formula, space group, method, result
Mg14Ge17N32, P1, r2SCAN, volume of the conventional unit cell 749.1 Å³; number of atoms in the cell 63; volume per atom 11.89 Å³
β-niobium monohydride, -, vdW-DF3-opt2, volume of the conventional unit cell (8 atoms) 82.19 Å³; volume per atom 10.27 Å³
indium gallium aluminum oxide (In2GaAlO6), P-6m2, r2SCAN, volume of the conventional unit cell 111.9 Å³; number of atoms in the cell 10
NaCl-type americium nitride, -, r2SCAN, unit cell volume 125.2 Å³; number of atoms in the cell 8